Calculated properties

compound	space group	system	method	remark	result
C15H9NO2	P-1	-	r²SCAN+rVV10	-	main component Vzz of the EFG tensor at N -9.92 ×10²¹ V/m²; EFG asymmetry parameter η at the N site 0.26; absolute value of the nuclear quadrupole coupling constant of nitrogen 4.90 MHz; N NQR frequency ν_NQR (highest line) 4.00 MHz
Ni12WGe3	P4/mmm, #123	-	r²SCAN	-	5d-projected electron count per W site in the occupied bands 5.0; occupied W 5d band centre relative to EF -4.24 eV; 3d-projected electron count per Ni site in the occupied bands 8.9; occupied Ni 3d band centre relative to EF -2.39 eV; 4s-projected electron count per Ge site in the occupied bands 1.5; occupied Ge 4s band centre relative to EF -10.12 eV
WTa6C7	C2/m, #12	neutral W-on-Ta antisite (WTa) (site 1 of 3), 56 atoms per supercell, pure elements as reference	PBEsol	doubtful	ΔEf 1.74 eV
Fm-3m SrSe(100) on P4/nmm SrHBr(001)	-	-	r²SCAN+rVV10 with HSE06 band edges	-	VBM of SrSe relative to SrHBr 1.71 eV; CBM of SrSe relative to SrHBr -0.12 eV
Ga2Mn5Si	I4/mmm, #139	-	PBEsol	-	intrinsic resistivity at 300 K 25.0 μΩ cm
V2CaO6	C2/m, #12	Cl replacing O (Cl_O), crystallographic site 4i, (x, y, z) = (0.09, 0, 0.73)	r²SCAN with HSE06 band edges	-	ZPL energy for hole capture by the 0 charge state 2.59 eV; reorganisation energy λ for hole capture by a centre of charge 0 0.73 eV; average phonon energy for hole capture in charge state 0 85 meV; lower limit of the Huang-Rhys parameter for hole capture at q = 0 8.6; classical barrier height Eb for nonradiative h⁺ capture at q = 0 1.19 eV; free-to-bound emission peak (radiative hole capture, initial q = 0) 1.86 eV
M-Ta3LiO8	-	O interstitial (O_i), in the growth limit that most favours this defect	r²SCAN with HSE06 band edges	-	formation energy in the +2 charge state with the Fermi level at the valence band maximum 0.11 eV; formation energy in the +1 charge state with the Fermi level at the valence band maximum 1.25 eV; formation energy in the 0 charge state with the Fermi level at the valence band maximum 3.02 eV; formation energy in the -2 charge state with the Fermi level at the valence band maximum 7.79 eV
Li12As2BiP	Imm2, #44	-	r²SCAN	-	average electron effective mass 0.29 m_e